We ran r²SCAN+rVV10 on Pb(111) [Fm-3m]/SrZn2P2(0001) [P-3m1] and found that its d_min (film–substrate) is 2.89 Å and its dipole potential step across the interface is -0.51 eV. When Ta2N(11-2-1) [P-31m]/PbO(100) [Pbcm] is calculated with r²SCAN+rVV10, the d_min (film–substrate) is 1.94 Å and the dipole potential step across the interface is 1.63 eV. When LaPt2(111) [Fd-3m]/InGaN2(010) [Pmc21] [wurtzite (10-10)] is calculated with r²SCAN+rVV10, the d_min (film–substrate) is 2.12 Å and the dipole potential step across the interface is -1.12 eV. We ran r²SCAN+rVV10 on Pm-3n Mo3Ge(111) on P-3m1 HfS2(0001) and found that its d_min (film–substrate) is 2.47 Å and its dipole potential step across the interface is -1.12 eV. We ran r²SCAN+rVV10 on InAs(100) [F-43m]/CuAlTe2(001) [I-42d], fit 2 and found that its closest approach of atoms across the junction is 2.36 Å. We ran r²SCAN+rVV10 on Pd2B(110) [Pnnm]/SrMg2N2(0001) [P-3m1] and found that its d_min (film–substrate) is 2.15 Å and its dipole potential step across the interface is 1.19 eV.